Simulation summary

| formula | space group | system | theory | remark | result | experimental value |
|---|---|---|---|---|---|---|
| BiIn | P4/nmm | (110) in-plane biaxial strain of +0.8% | r²SCAN | - | strain perpendicular to the (110) plane -0.692 % | - |
| Y4In2CN | P-3m1 | - | r²SCAN | - | 4d orbital population per Y atom (occupied states) 1.8; occupied Y 4d band center relative to the Fermi level -2.11 eV; 5s orbital population per In atom (occupied states) 1.3; occupied In 5s band center relative to the Fermi level -4.88 eV; 5p orbital population per In atom (occupied states) 2.2; occupied In 5p band center relative to the Fermi level -1.48 eV | - |
| Ir₃MgO₈ | Cmmm | - | r²SCAN | - | magnetic moment 0.00 μ_B/atom | - |
| CdCrO4 | Cmcm | at 300 K | r²SCAN | - | κ_lat (a axis) 5.2 W m-1 K-1; lattice thermal conductivity along the b axis 2.7 W m-1 K-1; lattice thermal conductivity along the c axis 3.4 W m-1 K-1 | - |
| Al(001)–polar orthorhombic hafnia-type HfO₂(100) interface | - | - | r2SCAN+rVV10 with HSE06 band edges | - | n-type SBH 1.47 eV | Al on HfO2: Schottky barrier for electrons 2.3 eV (film, zero-field, Al/HfO2/SiO2/Si stack, internal photoemission) |
| HfPdAu | P4/nmm | - | r²SCAN | - | bulk resistivity times mean free path along the axis where the product is largest 23.8 ×10⁻¹⁶ Ω m² | - |
| BaCaSi | Pnma | electrons as charge carriers | r2SCAN+SOC | The undoped crystal's own electrons and holes change the coefficient by 10 μV/K or more up to 10¹⁸ per cm³ at 600 K and up to 10¹⁹ at 900 K, and the second set's often at heavier doping and lower temperature too. Those values hang on the gap, and on giving electrons and holes the same relaxation time. r2SCAN usually makes a gap too narrow. HSE06 gives these bands a gap of 0.68 eV | Seebeck coefficient (1e+18 cm⁻³ doping, 900 K) -189 uV/K; Seebeck coefficient (1e+19 cm⁻³ doping, 900 K) -253 uV/K; Seebeck coefficient (1e+20 cm⁻³ doping, 900 K) -182 uV/K; Seebeck coefficient (1e+21 cm⁻³ doping, 900 K) -87 uV/K | - |
| CCaK₂O₈Si₂ | P6₃22 | at T = 300 K | r²SCAN | - | third- to second-order force ratio F3/F2 in percent at classical thermal displacements 14 | - |
| MnTa₈ | I4/mmm | - | r²SCAN | - | magnetic moment 0.00 μ_B/atom | - |
| B3 MgS | - | geometry: r2SCAN | HSE06 with spin-orbit coupling | - | calculated band gap 4.50 eV | - |
| Ti2IrPtCu2In2 | P-4m2 | - | r²SCAN | - | mean Bader basin volume V_Bader of Ti 10.1 Å³; mean Bader basin volume V_Bader of Ir 23.0 Å³; mean Bader basin volume V_Bader of Pt 22.9 Å³; mean Bader basin volume V_Bader of Cu 13.8 Å³; mean Bader basin volume V_Bader of In 15.7 Å³ | - |
| CaGeSiO5 | C2/c | (011) surface, ending in O over 2 O and CaO | r²SCAN | - | O surface-atom displacement along the outward normal, referenced to the slab center -0.11 Å | - |
| BaCaGaIn | F4̄3m | - | r²SCAN | - | compression modulus 32 GPa | - |
| GaIrLiV | F4̄3m | - | r²SCAN | - | m*_DOS (electrons) 1.3 m0; effective DOS Nc (T = 300 K) 3.8e+19 per cm³; CB1–CB2 separation 0.65 eV; hole effective mass mh* 0.33 m0; hole DOS effective mass 1.0 m0; effective density of states in the valence band at room temperature 2.7e+19 per cm³ | - |
| Cu₂HgSe₂SiTe₂ | Fmm2 | (010) face, terminated by a half-occupied layer of Cu, with Te beneath, from the bulk band edges | HSE06 | - | surface electron affinity 4.96 eV | - |
| AsS₃Si | C2/m | - | r2SCAN+SOC | - | Seebeck coefficient along the maximum-conductivity direction at zero doping and T = 900 K 666 uV/K; intrinsic Seebeck coefficient along the second most conductive axis at 900 K -524 uV/K | - |